Zn₃SnCd₆S₂Te₈ (P1, triclinic) by MACE-MPA-0 (machine-learned potential) -> unit cell volume 658.5 Å³, number of atoms in the cell 20